crystal & symmetry & functional & remark & result \\
\hline
TiHf$_3$SSe$_7$ & P3m1 & vdW-DF-cx & - & unit cell volume 282.6 Å³; number of formula units Z 1; volume per atom 23.55 Å³ \\
V$_2$GaB & P6$_3$/mmc & LDA & - & unit cell volume 94.83 Å³; number of atoms in the cell 8 \\
Zr$_3$RuPt$_2$ & P4/mmm & r²SCAN+D3(BJ)+SOC & - & unit cell volume (6 atoms) 107.7 Å³ \\
MgZnSc$_4$O$_8$ & R3m & r²SCAN+D3(BJ)-ATM & - & unit cell volume (hexagonal axes) 492.3 Å³; number of formula units Z 3 \\
Mg2PtAl & P63/mmc & r2SCAN & - & unit cell volume (8 atoms) 141.6 Å³ \\
MnIn$_5$Br$_8$ & R3m & r²SCAN+U+rVV10 & - & unit cell volume (hexagonal axes, 42 atoms) 1465 Å³ \\
CaMgS$_2$ & R-3m & r2SCAN & - & unit cell volume (hexagonal axes, Z = 3) 243.1 Å³ \\
cotunnite-type stannous chloride & Pnma & rVV10 & - & unit cell volume (Z = 4) 316.4 Å³ \\
TiTaSi2 & P-6m2 & r2SCAN & - & unit cell volume 61.48 Å³; number of formula units Z 1; volume per atom 15.37 Å³ \\
Sc$_2$HfPb$_2$N$_2$ & P-3m1 & r2SCAN & - & unit cell volume (7 atoms) 125.4 Å³; volume per atom 17.91 Å³ \\
SrAg$_2$GeS$_4$ & I222 & PET-MAD-S 1.6 (machine-learned potential) & - & unit cell volume (Z = 2) 361.6 Å³ \\
HfFeBC & P4/nmm & MACE-MPA-0 (machine-learned potential) & not the ground state & unit cell volume (8 atoms) 84.40 Å³ \\
K$_2$CdSnS$_4$ & C2 & r²SCAN+D3(BJ) & - & unit cell volume 442.9 Å³; number of formula units Z 2; volume per atom 27.68 Å³ \\
Na$_2$InGaH$_4$ & Amm2 & HSE06 & - & unit cell volume 264.5 Å³; number of formula units Z 2 \\
Ca$_4$Au$_5$Ge$_3$ & P-6m2 & r2SCAN & - & unit cell volume 260.8 Å³; number of atoms in the cell 12 \\
Nb$_2$Bi & I4/mmm & r2SCAN & - & unit cell volume (Z = 4) 268.9 Å³ \\